MoZr3 (P4/mmm)
functional: DFT-r2SCAN
imaginary part of the dielectric constant due to interband transitions at 3 eV: 17
imaginary part of the dielectric constant due to interband transitions at 5 eV: 9.7

MgHg4S5 (I-4m2), (1110) surface, ending in MgHg4S5 over MgHg4S5, from the bulk band edges
functional: r²SCAN+rVV10
surface electron affinity: 5.50 eV

Au3V (Pm-3m)
functional: DFT-PBEsol
B0: 162 GPa

GaCuPd (C2/m)
functional: DFT-r2SCAN
imaginary part of the dielectric constant due to interband transitions at 0.5 eV: 48
imaginary part of the dielectric constant due to interband transitions at 0.75 eV: 29
imaginary part of the dielectric constant due to interband transitions at 1 eV: 23
imaginary part of the dielectric constant due to interband transitions at 1.25 eV: 15
imaginary part of the dielectric constant due to interband transitions at 1.5 eV: 11
imaginary part of the dielectric constant due to interband transitions at 2 eV: 11

NbTl3Se4 (I-43m)
functional: DFT-PBEsol
mass density: 7.185 g/cm^3
nearest-neighbor distance averaged over all atoms: 2.694 Å
a-axis length: 7.788 Å
⟨dNN⟩ (Tl site, 4-fold coordination): 3.183 Å

SnIrTe4 (C2/m)
functional: mBEEF
density of states N(E) averaged over approximately EF ± 0.2 eV: 0.452 states/eV per atom

PbZnNiO4 (Imma)
functional: DFT-HSE06
largest sphere-integrated Ni moment magnitude: 1.71 μ_B

Sn3Rh4Ca2 (Cmce)
functional: DFT-r2SCAN
ρ × λ (worst axis): 29.8 ×10⁻¹⁶ Ω m²

NiMgF6 (R-3m)
functional: r²SCAN+U+rVV10
splitting of the top two valence bands: 0.13 eV

CuEr2Ge4O12 (P-1)
functional: DFT-r2SCAN
B0: 103 GPa

FeMnP2 (Pmn21)
functional: DFT-r2SCAN
B0: 98 GPa

Pd4SnBi (F-43m), on the lattice of Ag4SnBi
functional: PET-MAD-S 1.6 (machine-learned potential)
remark: without LO-TO splitting
highest optical phonon frequency at Γ: 194 cm⁻¹

NiLaGe2 (Cmcm)
functional: DFT-r2SCAN
superconducting gap Δ: 0.046 meV
λL: 55 nm
coherence length: 1800 nm
phonon-enhanced Sommerfeld coefficient: 6.0 mJ/(K² mol of formula units)
spin-summed Fermi-level DOS: 0.45 per eV per atom
ωp: 4.3 eV

P4SO6 (P21/c), at 1 GPa
functional: rVV10
remark: without LO-TO splitting
highest optical phonon frequency at Γ: 897 cm⁻¹

Ni3Si2 (Fdd2)
functional: DFT-r2SCAN
zz component of the Si electric-field-gradient tensor in its principal axis system: 2.21 ×10²¹ V/m²
EFG asymmetry (Si): 0.81

Sc3ZnAl2 (P4/mmm), -1.5% biaxial strain in the (110) plane
functional: HSEsol
softest optical mode frequency at q = 0 (negative if unstable): 126.2 cm⁻¹

rhombohedral GaLaO3(10-14) surface, O-terminated, with LaGaO beneath, from the bulk band edges
functional: DFT-HSE06
surface ionization energy: 7.44 eV

CoV3 (Pm-3n), Pd dopant on a Co site, 1 of 8 replaced
functional: BEEF-vdW
remark: doubtful: the average over energy may be far from the value at the Fermi level itself, and can even change the other way
density of states N(E) averaged over approximately EF ± 0.4 eV: 1.179 states/eV per atom

AlInSe3 (C2/m)
functional: vdW-DF-cx
remark: doubtful
harmonic average of the effective mass of holes over crystal directions: 0.986 m_e

I-42d CuBS2(101) on Fm-3m MgS(100)
functional: r²SCAN+rVV10
work of separation (WoS): 0.616 J m-2
closest atomic contact across the interface: 2.27 Å
interface dipole (ID): 0.941 eV

BeCdSi2P4 (I-4), self-trapped hole
functional: DFT-r2SCAN
remark: no self-trapped carrier was found
trapping energy: 0.00 eV

NpSr2Rb2S6 (C2/m)
functional: r²SCAN+rVV10
atomic volume: 31.3 Å^3/atom

Sr2Pd4InGa3 (P-4m2)
functional: DFT-r2SCAN
DOS at the Fermi level: 0.50 per eV per atom

Ru2SrO6 (P-31m), under biaxial strain of -1.6% in the (10-10) plane
functional: DFT-r2SCAN
atomic volume: 13.3 Å^3/atom

RbLiCe2S4 (Cmcm), at 600 K
functional: r²SCAN+rVV10
phononic part of the thermal conductivity: 1.3 W/(m·K)
lattice contribution to thermal conductivity in the isotopically pure limit: 1.3 W/(m·K)
lattice thermal conductivity at a crystallite size of 100 nm: 1.0 W/(m·K)
lattice thermal diffusivity: 0.84 mm²/s
heat capacity at constant volume (Cv): 1.55 MJ/(m³ K)
heat-capacity-weighted anharmonic linewidth (% of frequency): 4.8

PdAu6In (Amm2)
functional: DFT-r2SCAN
volume-normalized absorption cross section of a small nanosphere in water (400–700 nm): 25 μm²/μm³
volume-normalized absorption cross section of a small nanosphere in water (700–1350 nm): 2.9 μm²/μm³

Sc2Fe5C4 (Fmmm)
functional: DFT-r2SCAN
lightness (L*): 76
a* coordinate in CIELAB color space: 1
b* (CIELAB color): 2
chroma C*: 2

Ta2CaO6 (Pnma)
functional: DFT (LDA)
heat of formation: -3.36 eV atom⁻¹

CuInSe2(110)/cubic CdS(110)
functional: r²SCAN+rVV10
VBM of CuInSe2 relative to CdS: 1.37 eV
expt.: the interface of CdS with CuInSe2: valence band offset 0.8 eV (in size, single crystal, (011) face, 298 K, unreacted interface, CdS deposited at room temperature on cleaved face, photoemission)

BiSr4LiTe3 (P4/nmm)
functional: r²SCAN+rVV10
heat of formation: -1.68 eV atom⁻¹

SnHf4PN2 (P-6m2)
functional: DFT-r2SCAN
DOS at the Fermi level: 0.27 per eV per atom

K2HfH6 (P-62m), +1.5% biaxial strain in the (0001) plane
functional: DFT-r2SCAN
softest optical mode frequency at q = 0 (negative if unstable): 81.90 cm⁻¹
mean electronic dielectric constant ε∞: 3.488
mean long-wavelength refractive index: 1.868
linear birefringence (e-ray index minus o-ray index): 0.175